DFT results

Mg4La2PdPt (Amm2) / r²SCAN / unit-cell volume (Z = 2) 377.8 Å³
CoS2C2N2 (C2/m) / r²SCAN / cell volume (14 atoms) 238.6 Å³